DFT results

When orthorhombic BaGe5 in Imma is calculated with DFT (r2SCAN), the cell volume (Z = 4) is 570.7 Å³.
We ran DFT-PBE on rhombohedral KNbS3 in R3m and found that its unit cell volume (hexagonal axes, Z = 3) is 361.2 Å³ and its volume per atom is 24.08 Å³.